Calculated properties

| Crystal | Symmetry | Method | Remark | Equilibrium crystal shape (ECS) elongation | Particle flatness (Wulff model) | Percentage area of the main crystallographic form in the equilibrium habit [%] | Area-weighted mean surface energy from the Wulff construction [J m⁻²] | E_form (5 nm NP) [eV/atom] | Sphericity of the equilibrium crystal shape |
|---|---|---|---|---|---|---|---|---|---|
| UZr2TaC4 | R3m | r2SCAN meta-GGA | - | 1.03 | 1 | 100 | 1.60 | -0.578 | 0.81 |
| ScCoSi | Pnma | r2SCAN meta-GGA | - | 1.24 | 1.035 | 37 | 1.83 | -0.571 | 0.93 |
| Y2Zn15Ga2 | R-3m | r²SCAN+rVV10 | - | 1.09 | 1 | 26 | 1.36 | -0.119 | 0.97 |
| Y5Pd2Te2 | Cmce | r2SCAN meta-GGA | - | 1 | 1.729 | 41 | 0.75 | -0.929 | 0.89 |
| Y3Cu11 | Immm | r²SCAN+rVV10 | - | 1.06 | 1.005 | 37 | 1.60 | 0.019 | 0.96 |
| zircon-type hafnium silicate | - | r2SCAN meta-GGA | - | 1.45 | 1 | 54 | 1.418 | -3.341 | 0.89 |
| Cu4Sn3Sb | P-6m2 | r²SCAN+rVV10 | with most of the surface rearranged | 1.04 | 1 | 40 | 0.96 | 0.132 | 0.96 |
| FeB-type zirconium monogermanide | - | r2SCAN meta-GGA | - | 1.13 | 1.01 | 45 | 1.365 | -0.660 | 0.90 |
| Y6IrO12 | R-3 | r2SCAN meta-GGA | - | 1 | 1.22 | 59 | 1.077 | -3.132 | 0.86 |
| ZrCoP | Pnma | r2SCAN meta-GGA | - | 1.03 | 1.07 | 31 | 2.074 | -0.914 | 0.94 |